With self-consistent phonons (a learned potential corrected by r2SCAN+rVV10, on DFT's structure as the potential relaxed it when warm), we obtain for K2Na2BaSb2 [R-3m] (temperature: 300) a SCPH vibrational entropy S_vib at room temperature (r2SCAN-corrected potential) of 319.2 J/(mol K) and a temperature above which the structure is dynamically stable by SCPH with a machine-learning potential corrected to r2SCAN of 0.0 K.